First-principles data

According to G0W0 from r2SCAN, with spin-orbit coupling where it matters, at 300 K, wolframite-type ScTaO4 [P2/c] has a density-of-states mass of the electrons by G0W0 of 4.86 mₑ. At the G0W0 from r2SCAN, with spin-orbit coupling where it matters, at 300 K level, TlYTe4 [I4/mcm] (start: r²SCAN, carriers: electrons) shows a density-of-states mass of the electrons by G0W0 of 1.60 mₑ.